Simulation summary

When the (0 0 1) surface of GdAl22O34 [P-1] (a half-occupied layer of GdO2 termination above 2 Al, from the bulk band edges) is calculated with r2SCAN, the surface ionization energy is 3.25 eV.